First-principles data

GaAs(110) (F-43m) on CdF2(110) (Fm-3m) was studied in r2SCAN+rVV10 with HSE06 band edges, where its valence band offset ΔEv (positive if lower in CdF2) equals 4.85 eV and its conduction band offset ΔEc (positive if lower in CdF2) equals 0.927 eV.
P42/mnm CoF2(101) on P63/mmc BaNiO3(10-10) was studied in r2SCAN+rVV10 with HSE06 band edges, where its valence band offset ΔEv (positive if lower in BaNiO3) equals -0.10 eV and its conduction band offset ΔEc (positive if lower in BaNiO3) equals 1.67 eV.